Task: estimate the r²SCAN+U result for Mg2 Ni2 O9 Ta2 (P3̄c1, #165).
Answer: distance to the next valence band of its spin 0.00 eV

Q: What does r²SCAN with HSE06 band edges give for CaRe on amorphous Al2O3 (remark: a learned potential made the glass; doubtful)?
A: The hole barrier is 5.102 eV.

Task: estimate the r2SCAN meta-GGA result for the (101) surface of Ca2In9Ga (P4/mmm) (ending in half a plane of In over In (out of InGa) and 2 In).
Answer: work function 4.05 eV

Task: estimate the r²SCAN + spin-orbit coupling result for BaLa2F8 (P4/mmm).
Answer: valence spin splitting 0.00 meV, valence spin splitting coefficient α 0.00 eV Å, conduction spin splitting 0.00 meV and conduction spin splitting coefficient α 0.00 eV Å

Q: What does r2SCAN meta-GGA give for Co2 Hf1 Sn2 (Pmmn, #59)?
A: The field gradient Vzz (Hf) is 15.6 ×10²¹ V/m², the field gradient's asymmetry (Hf) is 0.95, the quadrupole coupling size (Hf) is 1268 MHz and the highest NQR line (Hf) is 245 MHz.

Q: What does r2SCAN meta-GGA give for Mg1 O6 Ru1 Sb1 (P4₂nm, #102)?
A: The shear modulus is 92.4 GPa, the Young's modulus is 239 GPa, the Poisson ratio is 0.29, the density is 5.77 g/cm³, the hydrostatic bulk modulus is 189 GPa and the universal anisotropy index is 2.2.

Q: What does r2SCAN meta-GGA give for Cl6 Li1 Rb1 Sn1 (P312, #149) (+1.6% biaxial strain in the (0001) plane, other dimensions held) (remark: without LO-TO splitting)?
A: The top optical phonon is 313 cm⁻¹.

Q: What does r2SCAN meta-GGA give for LiBiPt2O4 (P4/nmm)?
A: The hole mass (in the ab plane) is 0.61 m_e and the hole mass (along c) is 0.39 m_e.

Task: estimate the r²SCAN + spin-orbit coupling result for ZrNb2Co9 (R-3m).
Answer: magnetic anisotropy constant 2.38 MJ/m³, magnetic anisotropy energy 0.26 meV per magnetic atom, magnetic anisotropy field 5.8 T, magnetic hardness parameter 1.69, bound on the energy product 210 kJ/m³ and spin magnetisation 1.03 T

Q: What does r2SCAN meta-GGA give for magnetoplumbite-type PbGa₁₂O₁₉?
A: The energy above hull is 6 meV/atom, the cohesive energy is 4.87 eV/atom, the density is 6.73 g/cm³ and the formation energy with spin-orbit coupling is -2.017 eV/atom.

Task: estimate the r²SCAN+rVV10 result for cubic ZrC (100)/fcc Cu (100).
Answer: work of separation 2.49 J/m², shortest distance across 2.02 Å and contact potential -0.469 eV

Task: estimate the r²SCAN + spin-orbit coupling result for n-type conduction in hexagonal germanium dioxide.
Answer: Seebeck coefficient at 300 K (doping 1e+18 per cm³) -381 μV/K, Seebeck coefficient at 300 K (doping 1e+19 per cm³) -192 μV/K and Seebeck coefficient at 300 K (doping 1e+20 per cm³) -58 μV/K

Q: What does r2SCAN meta-GGA give for Ca1 K1 O4 Rb1 Sn1 (P2/m, #10) (-3% biaxial strain in the (001) plane)?
A: The energy relative to the unstrained cell is 19.33 meV/atom and the mean in-plane stress, positive in tension is -7.076 GPa.

Task: estimate the HSE06 hybrid DFT result for the (101) surface of Ag1 Al1 Cd2 O4 (I4̄2m, #121) (top layer half a layer of Ag, then O, from the bulk band edges).
Answer: surface electron affinity 5.23 eV

Q: What does r2SCAN meta-GGA give for At1 Cl4 Li5 (P3m1, #156)?
A: The mean Bader charge (Li) is 0.90 e, the mean Bader charge (At) is -0.86 e and the mean Bader charge (Cl) is -0.91 e.

Q: What does r²SCAN+U give for wolframite-type iron(III) niobate?
A: The rms displacement along one axis at 298 K (Fe) is 0.067 Å, the rms displacement along one axis at 298 K (Nb) is 0.060 Å and the rms displacement along one axis at 298 K (O) is 0.074 Å.

Q: What does r2SCAN meta-GGA give for LaPd4In2Sn (R-3m)?
A: The mean Bader charge (La) is 1.60 e, the mean Bader charge (Pd) is -0.77 e, the mean Bader charge (In) is 0.41 e and the mean Bader charge (Sn) is 0.64 e.

Q: What does r2SCAN meta-GGA give for the (112̄0) surface of Mg1 Pb1 S1 Se1 (P6̄m2, #187) (4.0 Å film)?
A: The surface energy is 0.19 J/m².

Q: What does r2SCAN meta-GGA give for GaCrS3 (Pnma)?
A: The mean Bader charge (Ga) is 1.31 e, the mean Bader charge (Cr) is 1.42 e and the mean Bader charge (S) is -0.91 e.

Task: estimate the r2SCAN meta-GGA result for B6 Ca1 O18 Sn1 Sr6 (R3̄, #148).
Answer: shear modulus 44 GPa and Young's modulus 111 GPa

Q: What does r²SCAN+U give for Cr2 K1 O8 Sn1 (P1, #1)?
A: The energy above hull is 97 meV/atom, the density is 3.55 g/cm³ and the formation energy with spin-orbit coupling is -1.813 eV/atom.

Q: What does r²SCAN with HSE06 band edges give for a Cl dopant on a F site (ClF) in β-aluminum fluoride (site 16h at 0.18 0.11 0.53, in the growth that favours it most)?
A: The formation energy with Fermi level at valence band top (charge +2) is -2.75 eV, the formation energy with Fermi level at valence band top (charge +1) is -1.50 eV and the formation energy with Fermi level at valence band top (charge 0) is 0.86 eV.

Task: estimate the SevenNet-0+D3(BJ) (machine-learned potential) result for ordered Cs₀.₇₅Rb₀.₂₅CaAs₀.₅Sb₀.₅ (I4mm, #107).
Answer: volume 38.5 Å³ per atom

Task: estimate the r²SCAN+rVV10 with HSE06 band edges result for R-3 ZnGeO3(0001) on I-42d CuPN2(100).
Answer: valence offset (film less substrate) -2.49 eV and conduction offset (film less substrate) -1.32 eV

Q: What does r²SCAN+rVV10 give for Rb4K2BiSb (P-6m2)?
A: The field gradient Vzz (Bi) is 8.29 ×10²¹ V/m², the field gradient's asymmetry (Bi) is 0.00, the quadrupole coupling size (Bi) is 84.6 MHz, the highest NQR line (Bi) is 14.1 MHz, the field gradient Vzz (Sb) is 2.42 ×10²¹ V/m² and the field gradient's asymmetry (Sb) is 0.00.

Q: What does DFT (PBEsol) give for an Ag dopant on a Nb site (AgNb) in monoclinic indium niobate (1 in 4)?
A: The substitution energy is 11.75 eV.

Q: What does r2SCAN meta-GGA give for Au3 Ba7 Ir1 (Cm, #8)?
A: The shear modulus is 7.5 GPa, the Young's modulus is 20.2 GPa, the Poisson ratio is 0.34, the density is 6.56 g/cm³, the hydrostatic bulk modulus is 20.4 GPa and the universal anisotropy index is 0.84.

Q: What does r²SCAN+rVV10 give for Ba2 Ga1 Pd2 (R3̄m, #166)?
A: The colour CIELAB (L*) is 70, the colour CIELAB (a*) is 0.00, the colour CIELAB (b*) is -1 and the colour CIELAB (C*) is 1.

Task: estimate the r²SCAN+rVV10 result for Ga2 Hg1 Se2 (R3̄m, #166) (remark: At 298 K the displacement of Hg is too large for harmonic theory to hold).
Answer: mean on site force constant (Hg) 6 N/m, mean on site force constant (Ga) 156 N/m and mean on site force constant (Se) 133 N/m

Task: estimate the r2SCAN meta-GGA result for Bi1 Rh1 Te1 (P2₁/c, #14).
Answer: states at the Fermi level per eV per atom of its element (Bi 6s) 0.033, states at the Fermi level per eV per atom of its element (Bi 6p) 0.16, states at the Fermi level per eV per atom of its element (Rh 4d) 0.26, states at the Fermi level per eV per atom of its element (Te 5s) 0.029 and states at the Fermi level per eV per atom of its element (Te 5p) 0.18

Q: What does PBE0 give for skutterudite rhodium triarsenide?
A: The energy of formation is -0.62 eV per atom.

Q: What does r²SCAN+rVV10 give for monoclinic Sr₂Ru₃O₁₀ (100)/rutile-type IrO₂ (101)?
A: The work of separation is 1.38 J/m², the shortest distance across is 1.97 Å and the contact potential is -1.19 eV.